Within DFT-r2SCAN, tetragonal ZnMg4Ba5 [#123] is found to have a B_0 of 18 GPa.
rhombohedral COSe [#160] (on the lattice of COS) was studied in SevenNet-l3i5+D3(BJ) (machine-learned potential), where its B_0 equals 11 GPa.
Within r2SCAN+rVV10, monoclinic OsCd3Hg8Te8S4 [#8] is found to have a B_0 of 33 GPa.
cubic RhAgRb2F6 [#225] was studied in DFT-r2SCAN, where its B_0 equals 57 GPa.
Within DFT-PBEsol, MgAg2SiS4 [I-42m] is found to have a B_0 of 68 GPa.
orthorhombic Fe4TeSe3 [#38] was studied in r2SCAN+rVV10, where its B_0 equals 26 GPa.
Within r2SCAN+rVV10, triclinic C11H12ClN3S2 [#2] is found to have a B_0 of 13 GPa.
orthorhombic GaPtNi [#62] was studied in DFT-r2SCAN, where its B_0 equals 203 GPa.